| Crystal | Symmetry | Theory | Result |
|---|---|---|---|
| ZrAg3Cl7 | Cm | r2SCAN+rVV10 | Zr–Cl nearest-neighbor distance 2.36 Å; Ag–Cl nearest-neighbor distance 2.48 Å |
| ScTiCu4In2 | P4/mmm | r2SCAN meta-GGA | Cu–In nearest-neighbor distance 2.68 Å; Ti–Cu nearest-neighbor distance 2.68 Å; Sc–Cu nearest-neighbor distance 2.76 Å |
| GdCaLi2F8 | I-4 | r2SCAN meta-GGA | Li–F nearest-neighbor distance 1.87 Å; Gd–F nearest-neighbor distance 2.27 Å; Ca–F nearest-neighbor distance 2.33 Å |
| Y2BaS4 | Cmcm | r2SCAN+rVV10 | Y–S nearest-neighbor distance 2.65 Å; Ba–S nearest-neighbor distance 3.06 Å |
| CaAgTl2Br5 | Cmc2_1 | r2SCAN+rVV10 | Ag–Br nearest-neighbor distance 2.59 Å; Ca–Br nearest-neighbor distance 2.89 Å; Tl–Br nearest-neighbor distance 3.22 Å |
| MnMgO2 | Pmmn | r2SCAN+U | Mg–O nearest-neighbor distance 2.10 Å; Mn–O nearest-neighbor distance 2.17 Å |
| ErSbO4 | P2_1/c | r2SCAN meta-GGA | Sb–O nearest-neighbor distance 1.94 Å; Er–O nearest-neighbor distance 2.19 Å |
| WTi2O6 | C2/m | r2SCAN+U | Ti–O nearest-neighbor distance 1.93 Å; W–O nearest-neighbor distance 2.03 Å |
| Mn21Nb2C6 | Fm-3m | r2SCAN meta-GGA | Mn–C nearest-neighbor distance 2.08 Å; nearest-neighbour Mn–Mn distance 2.44 Å; Nb–Mn nearest-neighbor distance 2.54 Å |
| ZnHf4Mg | P4/mmm | r2SCAN meta-GGA | Hf–Zn nearest-neighbor distance 2.88 Å; nearest-neighbour Hf–Hf distance 3.06 Å; nearest-neighbour Mg–Mg distance 3.19 Å |
| Ga2Zn3Mg | Immm | r2SCAN meta-GGA | Zn–Ga nearest-neighbor distance 2.49 Å; nearest-neighbour Zn–Zn distance 2.50 Å; Mg–Zn nearest-neighbor distance 2.88 Å |
| BeZnTe2 | Pmc2_1 | r2SCAN+rVV10 | Be–Te nearest-neighbor distance 2.44 Å; Zn–Te nearest-neighbor distance 2.61 Å |